According to r²SCAN, monoclinic CuInVO5 (space group P21/c) has a distance to the convex hull of 9 meV per atom, a crystal binding energy relative to isolated atoms of 5.04 eV/atom and a ρ of 5.18 g/cm^3.
At the r²SCAN+U level, trigonal SrUNbO6 (space group P-31c) shows a distance to the convex hull of 44 meV per atom and a ρ of 6.11 g/cm^3.